DFT results

cubic barium metaplumbate (space group Pm-3m, cubic) was studied in OFR2, where its conventional cell volume equals 78.84 Å³ and its number of atoms in the cell equals 5. Within DFT-r2SCAN, Na$_2$Ba$_2$O (space group Fd-3m, cubic) is found to have a cell volume of 1674 Å³ and a number of atoms in the cell of 40. Within DFT-PBEsol, GeSc$_2$Se$_2$Te$_2$ (space group R-3m, rhombohedral) is found to have a unit cell volume (hexagonal axes, 21 atoms) of 580.2 Å³. SnSiGe$_3$O$_9$ (space group C2, monoclinic) was studied in DFT-HSE06, where its conventional cell volume (28 atoms) equals 345.5 Å³.